Computed values

We ran r2SCAN+rVV10 with HSE06 band edges on La on Au's site in La3Au3Bi4 (space group I-43d) and found that its charge-state transition level (2+/+) referenced to the VBM is 0.65 eV, its charge-state transition level (2+/+) under the CBM is 0.13 eV, its charge-state transition level (+/0) referenced to the VBM is 0.76 eV and its charge-state transition level (+/0) under the CBM is 0.01 eV.
When rubidium perbromate (space group Pnma, no. 62) is calculated with hybrid DFT (HSE06), the electronic dielectric constant is 2.30, the index of refraction is 1.52, the linear birefringence is 0.002, the R (below E_g) is 0.042 and the electronic polarisability is 7.82 Å³ per formula unit.